Simulation summary

crystal  space group  observed  functional  remark  energy of formation [eV/atom]
InCu$_2$  Pnma  InCu2 (η, P63/mmc): formation enthalpy -24 kJ/mol  PBEsol  -  0.05
SnAg$_2$MgS$_4$  I-42m  -  r2SCAN  -  -0.66
Hf6FeNi  I4/mmm  -  HSE06  doubtful: it includes the strain energy of another functional's geometry  0.03
NiTeBr  R3m  -  rVV10  -  -0.35
In$_2$Ga$_3$P$_4$Sb  Cm  -  SevenNet-0 (machine-learned potential)  -  -0.26
CuGe2P3  Imm2  -  PET-OMAD-S (machine-learned potential)  -  -0.11
ZrAgKF$_6$  P312  -  r2SCAN  -  -3.19
bromellite (BeO)  -  formation enthalpy -611 kJ/mol (298 K)  HSE06  -  -2.86
Y3NbO7  C2221  -  WC  doubtful: it includes the strain energy of another functional's geometry  -3.46
AlMo$_5$  Cmmm  -  PET-OMat-S (machine-learned potential)  -  -0.02
CaSi2B2O8  Pnma  -  r2SCAN  -  -2.99
TiPt3S8  P-3m1  -  HSE06+D3(BJ)  -  -0.77